First-principles data

* ordered K₀.₆Na₀.₄I (1 0 0) surface in Immm, slab thickness = 9.5 Å: LDA surface ionization potential (IP) 5.61 eV
* F1 K1 Se2 Zr1 (0 1 0) surface in P2₁/m, slab thickness = 7.7 Å: PBEsol surface ionization potential (IP) 5.30 eV
* ordered Ga₀.₂₅Al₀.₇₅P (2 1 0) surface in P-43m, half a layer of GaAl termination above 2 P, from the bulk band edges: HSE06 surface ionization potential (IP) 5.94 eV
* ordered ZnSe₀.₂₅S₀.₇₅ (1 1 0) surface in P-43m, Zn₂S₂ termination above Zn₂SeS, from the bulk band edges: HSE06 surface ionization potential (IP) 6.57 eV
* Al1 In3 N3 P1 (11-20) surface in P3m1, slab thickness = 8.9 Å: vdW-DF2 surface ionization potential (IP) 4.89 eV
* Li2 Mg1 O4 Zr1 (1 0 0) surface in I-4m2: r2SCAN surface ionization potential (IP) 5.46 eV
* C₁₀H₈CoN₆O₄S₂ (1 1 1) surface in P-1, H termination above CHO, CN (out of CHN) and CHN, from the bulk band edges: r²SCAN+rVV10 surface ionization potential (IP) 4.55 eV
* (C₄H₄N₂)(C₂I₂) in P-1, (1 -1 0)-oriented surface: r²SCAN+rVV10 surface ionization potential (IP) 5.69 eV
* Mg1 Pb1 S2 (11-20) surface in R-3m, slab thickness = 7.8 Å: r²SCAN+rVV10 surface ionization potential (IP) 5.36 eV
* Cs2Cu2SSe in Amm2, (010) surface, 10.7 Å film: r2SCAN surface ionization potential (IP) 2.09 eV
* GdP5 in P21/m, (10-1) surface, ending in P over GdP2, from the bulk band edges: r2SCAN surface ionization potential (IP) 4.88 eV
* Cu1 Na1 S1 (11-20) surface in R3m: r²SCAN+rVV10 surface ionization potential (IP) 2.68 eV
* double perovskite Sr₂ZnMoO₆ (1 0 1) surface in I4/m, half a layer of Zn termination above O, from the bulk band edges: r2SCAN surface ionization potential (IP) 5.21 eV
* Cs2GeSe4 in C2/m, (110) surface, ending in Cs over Se, from the bulk band edges: HSE06 surface ionization potential (IP) 4.78 eV
* C₁₂H₈Cl₂FeN₄ (0 0 1) surface in P2₁/c, half a layer of H termination above half a layer of H, C, CH, C, Cl, N, H, N, C, C, FeC₂, C, C, N, H, N, Cl, C, CH, C, 2 H, 2 H and C, from the bulk band edges: HSE06 surface ionization potential (IP) 5.08 eV
* InBiTe2 in R-3m, (11-20) surface, 4.5 Å film: LDA surface ionization potential (IP) 4.71 eV
* BaPb2C2O6F2 in R-3m, sheet, 3 layers: rVV10 surface ionization potential (IP) 5.30 eV
* C₁₀H₁₄N₂O₈P₂Zn₂ (1 0 -1) surface in P2₁/c, half a layer of H termination above HO (out of HO₂), HP, CH, CO₂, H, ZnN, C, C, C, C, C, C, ZnN, H, CO₂, CH, H, HP, HO₂ and 2 H, from the bulk band edges: HSE06 surface ionization potential (IP) 7.51 eV
* Gd1 O9 Ta3 (2 0 1) surface in C2/m, Gd termination above 2 O, from the bulk band edges: r2SCAN surface ionization potential (IP) 6.40 eV
* ordered SrS₀.₂Se₀.₈ (1 0 0) surface in I4/mmm, slab thickness = 6.5 Å: r2SCAN surface ionization potential (IP) 3.83 eV
* ordered Sn₀.₇₅Ge₀.₂₅SSe, neutral S on the Se site (site 3 of 4) in a sheet, supercell of 36 atoms: HISS ionization potential (IP) 6.89 eV
* Fe1 Mg1 O6 Sn2 (1 -1 1) surface in P1, O termination above 2 O, from the bulk band edges: HSE06 surface ionization potential (IP) 6.17 eV
* NdFe3(BO3)4 in R32, (10-11) surface, ending in O over O and B, from the bulk band edges: r²SCAN+U (remark: 4f levels left out) surface ionization potential (IP) 6.93 eV
* MgScRhO4 in Imma, (001) surface, ending in half a plane of Mg over Sc2O4, from the bulk band edges: r2SCAN surface ionization potential (IP) 4.01 eV